Computed values

| Formula | Space group | Case | Theory | Remark | Result |
|---|---|---|---|---|---|
| RbK₄Br₅ | Immm, orthorhombic | - | r2SCAN+rVV10 | - | electron DOS mass m$_{de}$ 0.38 m₀; N$_{C}$ (300 K) 5.9e+18 per cm³; energy separation between the two lowest conduction bands 1.24 eV; effective mass of holes 3.2 m₀; hole DOS effective mass 5.3 m₀; effective density of states in the valence band at 300 K 3.1e+20 per cm³ |
| EuGa$_{2}$(SeO$_{3}$)$_{4}$ | P2/m | - | r²SCAN | - | V/N 13.9 A^3/atom |
| Pt$_{5}$CdP | P4/mmm | - | r²SCAN | - | ρ 16.90 g/cm3; average nearest-neighbor distance 2.531 Å; lattice parameter a 3.933 Å; c lattice constant 7.106 Å; mean distance d$_{avg}$ of the 12 nearest atoms from the Cd site 2.857 Å |
| KTlZnCl$_{6}$ | P312 | - | r2SCAN+rVV10 | - | electron DOS mass m$_{de}$ 0.94 m₀; N$_{C}$ (300 K) 2.3e+19 per cm³; energy separation between the two lowest conduction bands 2.67 eV; effective mass of holes 5.1 m₀; hole DOS effective mass 17 m₀; effective density of states in the valence band at 300 K 1.8e+21 per cm³ |
| Mg2VO3(PO4) | Cm | - | r²SCAN | - | elastic stiffness constant C$_{11}$ 152 GPa; elastic stiffness constant C$_{12}$ 73.7 GPa; elastic stiffness constant C$_{13}$ 89.8 GPa; elastic stiffness constant C$_{22}$ 177 GPa; elastic stiffness constant C$_{23}$ 101 GPa; elastic stiffness constant C$_{33}$ 205 GPa |
| LiMo$_{2}$O$_{3}$(PO$_{4}$)$_{2}$ | P2$_{1}$/m | - | r2SCAN+U | - | average Bader volume per Li atom 3.2 Å3; average Bader volume per Mo atom 9.2 Å3; average Bader volume per P atom 2.8 Å3; average Bader volume per O atom 15.4 Å3 |
| Pt7Ge4 | Imm2 | - | r²SCAN | - | V/N 16.3 A^3/atom |
| Bi$_{4}$(P$_{2}$Se$_{6}$)$_{3}$ | P$\bar{1}$ | - | r2SCAN+rVV10 | - | enthalpy of formation -0.25 eV/atom |
| Ca$_{2}$(Se$_{2}$O$_{5}$)(SeO$_{3}$) | P$\bar{1}$ | at 600 kelvin | r²SCAN | - | median mean free path of heat-carrying phonons 7.4 nm; thermal-conductivity-weighted median phonon group velocity 2.1 km s⁻¹; median phonon scattering time for heat-carrying modes 3.0 ps |
| Mn$_{6}$O$_{11}$F | Cm | - | r2SCAN+U | - | average Bader volume per Mn atom 6.8 Å3; average Bader volume per O atom 11.0 Å3; average Bader volume per F atom 10.3 Å3 |
| AgTeSe3 | C2/m | - | r2SCAN with spin–orbit coupling | The undoped crystal's own electrons and holes change the coefficient by 10 μV/K or more up to 10²⁰ per cm³ at 300 K, up to 10²⁰ at 600 K and up to 10²¹ at 900 K, and the second set's often at heavier doping and lower temperature too. Those values, of which some even have their sign reversed, hang on the overlap, and on giving electrons and holes the same relaxation time. r2SCAN can close a real gap. HSE06 gives these bands a gap of 0.16 eV | Seebeck coefficient along the most conductive principal axis at 300 K without doping 26 μV K⁻¹; Seebeck coefficient along the most conductive principal axis at 600 K without doping 7 μV K⁻¹; Seebeck coefficient along the most conductive principal axis at 900 K without doping 5 μV K⁻¹; Seebeck coefficient α without doping (second most conductive axis, T = 300 K) -91 μV K⁻¹; Seebeck coefficient α without doping (second most conductive axis, T = 600 K) -112 μV K⁻¹; Seebeck coefficient α without doping (second most conductive axis, T = 900 K) -123 μV K⁻¹ |
| GaAlNSb | Pmc2$_{1}$ | - | LDA | - | electronic density of states near the Fermi level (within about 0.2 eV) 0.198 states/eV per atom |